crystal, theory, remark, result
"InSb0.375P0.625/GaSb interface, strained to GaSb (001)", HSE06+SOC, -, conduction-band edge of GaSb above that of InSb0.375P0.625 0.439 eV; valence-band edge of InSb0.375P0.625 above that of GaSb -0.381 eV; theoretical Eg(InP0.625Sb0.375) 0.531 eV; theoretical Eg(GaSb) 0.589 eV
"In0.375Al0.625As0.4375Sb0.5625/In0.0625Al0.9375As0.125Sb0.875 interface, strained to GaSb (001)", HSE06+SOC, -, conduction-band edge of In0.0625Al0.9375As0.125Sb0.875 above that of In0.375Al0.625As0.4375Sb0.5625 0.330 eV; valence-band edge of In0.375Al0.625As0.4375Sb0.5625 above that of In0.0625Al0.9375As0.125Sb0.875 -0.056 eV; theoretical Eg(In0.375Al0.625As0.4375Sb0.5625) 1.206 eV; theoretical Eg(In0.0625Al0.9375As0.125Sb0.875) 1.481 eV
"Al0.8125In0.1875Sb/Ga0.125In0.875As interface, strained to GaSb (110)", HSE06+SOC, -, conduction-band edge of Ga0.125In0.875As above that of Al0.8125In0.1875Sb -1.365 eV; valence-band edge of Al0.8125In0.1875Sb above that of Ga0.125In0.875As 0.355 eV; theoretical Eg(In0.1875Al0.8125Sb) 1.187 eV; theoretical Eg(In0.875Ga0.125As) 0.177 eV
"In0.9375Ga0.0625As0.875P0.125/In0.4375Ga0.5625As0.75P0.25 interface, strained to InP (001)", HSE06+SOC, -, conduction-band edge of In0.4375Ga0.5625As0.75P0.25 above that of In0.9375Ga0.0625As0.875P0.125 0.249 eV; valence-band edge of In0.9375Ga0.0625As0.875P0.125 above that of In0.4375Ga0.5625As0.75P0.25 0.091 eV; theoretical Eg(In0.9375Ga0.0625As0.875P0.125) 0.468 eV; theoretical Eg(In0.4375Ga0.5625As0.75P0.25) 0.808 eV
"Al0.875In0.125N/AlN interface, strained to AlN (10−10)", HSE06+SOC, -, conduction-band edge of AlN above that of Al0.875In0.125N 0.790 eV; theoretical Eg(In0.125Al0.875N) 4.607 eV; theoretical Eg(AlN) 5.635 eV
Al0.125Ga0.875As/AlAs0.5625P0.4375 on GaAs(001), HSE06+SOC, -, conduction-band edge of AlAs0.5625P0.4375 above that of Al0.125Ga0.875As -0.181 eV; valence-band edge of Al0.125Ga0.875As above that of AlAs0.5625P0.4375 0.655 eV; theoretical Eg(Al0.125Ga0.875As) 1.439 eV; theoretical Eg(AlAs0.5625P0.4375) 1.914 eV
"Hg0.25Zn0.3125Cd0.4375Te/MgTe0.9375Se0.0625 interface, strained to MgTe0.9375Se0.0625 (001)", HSE06+SOC, -, conduction-band edge of MgTe0.9375Se0.0625 above that of Hg0.25Zn0.3125Cd0.4375Te 1.108 eV; valence-band edge of Hg0.25Zn0.3125Cd0.4375Te above that of MgTe0.9375Se0.0625 0.870 eV; theoretical Eg(Hg0.25Zn0.3125Cd0.4375Te) 0.939 eV; theoretical Eg(MgSe0.0625Te0.9375) 2.918 eV
"In0.25Al0.3125Ga0.4375As0.6875Sb0.3125/Al0.375Ga0.625As0.5625Sb0.4375 interface, strained to InAs0.3125P0.6875 (001)", HSE06+SOC, -, conduction-band edge of Al0.375Ga0.625As0.5625Sb0.4375 above that of In0.25Al0.3125Ga0.4375As0.6875Sb0.3125 0.209 eV; valence-band edge of In0.25Al0.3125Ga0.4375As0.6875Sb0.3125 above that of Al0.375Ga0.625As0.5625Sb0.4375 -0.027 eV; theoretical Eg(In0.25Al0.3125Ga0.4375As0.6875Sb0.3125) 0.910 eV; theoretical Eg(Al0.375Ga0.625As0.5625Sb0.4375) 1.092 eV
"Hg0.25Mg0.75S0.875Te0.125/Al0.875Ga0.125P0.375Sb0.625 interface, strained to InP (110)", HSE06+SOC, this method failed a lab check: barrier for electrons, conduction-band edge of Al0.875Ga0.125P0.375Sb0.625 above that of Hg0.25Mg0.75S0.875Te0.125 0.539 eV
"In0.25Al0.0625Ga0.6875N/GaN interface, strained to GaN (10−10)", HSE06+SOC, -, conduction-band edge of GaN above that of In0.25Al0.0625Ga0.6875N 0.515 eV; theoretical Eg(In0.25Al0.0625Ga0.6875N) 2.466 eV; theoretical Eg(GaN) 3.222 eV
KNbO3/BiGa0.75In0.25O3 on BiGa0.75In0.25O3(001), a dielectric-dependent hybrid+SOC, this method failed a lab check: barrier for electrons, conduction-band edge of BiGa0.75In0.25O3 above that of KNbO3 1.275 eV
"InSb0.875As0.125/InSb interface, strained to InSb (110)", HSE06+SOC, a layer has next to no gap, conduction-band edge of InSb above that of InSb0.875As0.125 0.228 eV; valence-band edge of InSb0.875As0.125 above that of InSb -0.0234 eV; theoretical Eg(InAs0.125Sb0.875) -0.127 eV; theoretical Eg(InSb) 0.0771 eV
BaSnO3/BaZrO3 on BaZrO3(001), a dielectric-dependent hybrid+SOC, this method failed a lab check: barrier for electrons, conduction-band edge of BaZrO3 above that of BaSnO3 2.613 eV
"AlP0.6875As0.3125/Al0.8125In0.1875P interface, strained to GaP (001)", HSE06+SOC, -, conduction-band edge of Al0.8125In0.1875P above that of AlP0.6875As0.3125 0.0495 eV; valence-band edge of AlP0.6875As0.3125 above that of Al0.8125In0.1875P 0.0803 eV; theoretical Eg(AlAs0.3125P0.6875) 1.94 eV; theoretical Eg(In0.1875Al0.8125P) 2.07 eV
"Cd0.75Zn0.25Se/Mg0.375Cd0.625Se interface, strained to Cd0.75Zn0.25Se (001)", HSE06+SOC, -, conduction-band edge of Mg0.375Cd0.625Se above that of Cd0.75Zn0.25Se 0.289 eV; valence-band edge of Cd0.75Zn0.25Se above that of Mg0.375Cd0.625Se 0.257 eV; theoretical Eg(Zn0.25Cd0.75Se) 1.54 eV; theoretical Eg(Cd0.625Mg0.375Se) 2.08 eV
Al0.25Ga0.75As/AlP0.8125Sb0.1875 on GaAs(001), HSE06+SOC, -, conduction-band edge of AlP0.8125Sb0.1875 above that of Al0.25Ga0.75As -0.412 eV; valence-band edge of Al0.25Ga0.75As above that of AlP0.8125Sb0.1875 0.310 eV; theoretical Eg(Al0.25Ga0.75As) 1.623 eV; theoretical Eg(AlP0.8125Sb0.1875) 1.522 eV